Simulation summary

We ran r²SCAN on TcNi₂ (Immm, no. 71) and found that its cell volume V (6 atoms) is 69.66 Å³ and its volume per atom is 11.61 Å³.
When GaAlP₂ (P4̄m2, no. 115) is calculated with PBEsol, the unit cell volume is 81.15 Å³ and the number of formula units Z is 1.
When Sc₃Ga₂Al₃N₈ (Cmm2, no. 35) is calculated with PBEsol, the cell volume is 385.6 Å³ and the number of formula units Z is 2.
When Zr3Zn4In2 (C2/m) is calculated with r²SCAN, the volume of the conventional unit cell is 335.8 Å³, the number of atoms in the cell is 18 and the volume per atom is 18.66 Å³.
When Ge₂SnN₄ (R3m, no. 160) is calculated with PET-MAD-S 1.6 (machine-learned potential), the cell volume (hexagonal axes) is 462.8 Å³ and the number of atoms in the cell is 42.
We ran r²SCAN on CaYFe₄Si₄ (P4/mmm, no. 123) and found that its unit cell volume (10 atoms) is 156.7 Å³.
When YPdGa₂Al₄ (P4/mmm, no. 123) is calculated with r²SCAN, the conventional cell volume (Z = 1) is 144.7 Å³.
When α-quartz SiO₂ (P3₁21, no. 152) is calculated with PET-OMat-S (machine-learned potential), the unit cell volume (9 atoms) is 119.7 Å³.
When YGa₆AlN₈ (P4̄2m, no. 111) is calculated with WC, the unit-cell volume is 194.1 Å³ and the number of atoms in the cell is 16.
We ran PET-OMat-S (machine-learned potential) on ScPt₅Al₂ (I4/mmm, no. 139) and found that its conventional cell volume is 245.7 Å³ and its number of atoms in the cell is 16.
We ran PET-MAD-S 1.6 (machine-learned potential) on PbSe (I4̄3m, no. 217) and found that its conventional cell volume is 959.8 Å³ and its number of atoms in the cell is 16.
We ran HSE06 on Si₂CN₄ (Aea2, no. 41) and found that its cell volume (28 atoms) is 370.4 Å³ and its volume per atom is 13.23 Å³.
We ran HSE06 on CuInSnTe₄ (I4̄, no. 82) and found that its unit cell volume is 472.8 Å³ and its number of formula units Z is 2.
We ran PET-OMat-S (machine-learned potential) on Zr6B3N2 (C2/m) and found that its volume of the conventional unit cell (22 atoms) is 326.0 Å³.
When BaCaSn (P1̄, no. 2) is calculated with BEEF-vdW (remark: doubtful: it relaxed to a cell whose proportions differ from the given one's by over 8%), the unit-cell volume (6 atoms) is 238.4 Å³.
When Hf6ZrTiN2 (I4/mmm) is calculated with PBEsol, the cell volume (20 atoms) is 349.2 Å³.
We ran r²SCAN+rVV10 on Ca5Hf2Ta2N8 (P-3m1) and found that its volume of the conventional unit cell is 229.5 Å³ and its number of formula units Z is 1.
When Ni2AgAl4 (I4mm) is calculated with r²SCAN, the unit cell volume is 191.7 Å³ and the number of atoms in the cell is 14.
We ran SevenNet-l3i5 (machine-learned potential) on Pb₂CuO₂F₂ (I4/mmm, no. 139) and found that its volume of the unit cell (14 atoms) is 213.0 Å³.
We ran PET-OMAD-S (machine-learned potential) on Ti₅ReMo₂ (Pmm2, no. 25) and found that its volume of the unit cell (8 atoms) is 125.5 Å³.
When RbAg₂YCl₆ (R3, no. 146) is calculated with r²SCAN+rVV10, the unit cell volume (hexagonal axes) is 815.4 Å³ and the number of formula units Z is 3.
We ran PBE on Y₃Al₅O₁₂ garnet and found that its unit cell volume (Z = 8) is 1776 Å³.
We ran r²SCAN on TiBe₅ (P6/mmm, no. 191) and found that its unit cell volume is 56.34 Å³ and its number of formula units Z is 1.
When SrMg₂N₂ (P3̄m1, no. 164) is calculated with PBEsol, the volume of the unit cell (5 atoms) is 71.27 Å³ and the volume per atom is 14.25 Å³.
When NbLi (Pm-3m) is calculated with SCAN, the cell volume (2 atoms) is 30.48 Å³.
When IrPt₃ (Pmmm, no. 47) is calculated with r²SCAN, the volume of the unit cell (Z = 1) is 60.05 Å³ and the volume per atom is 15.01 Å³.
We ran PET-OMat-S (machine-learned potential) on ScCo₂Ag (P4/mmm, no. 123) and found that its unit cell volume (Z = 1) is 58.17 Å³.
When In₃AlN₄ (Pm, no. 6) is calculated with PBEsol, the volume of the conventional unit cell is 112.8 Å³, the number of atoms in the cell is 8 and the volume per atom is 14.10 Å³.
When beta-Nb₂N is calculated with PET-OMat-S (machine-learned potential), the unit-cell volume is 124.2 Å³ and the number of formula units Z is 3.
When La₅PAs₄ (Immm, no. 71) is calculated with PBEsol, the unit cell volume (20 atoms) is 562.8 Å³.
When LaSmO₃ (P3̄m1, no. 164) is calculated with r²SCANh, the volume of the conventional unit cell is 154.9 Å³ and the number of formula units Z is 2.
When Ni₄Ta₂O₉ (Pbcn, no. 60) is calculated with r²SCAN, the unit cell volume is 631.2 Å³ and the number of atoms in the cell is 60.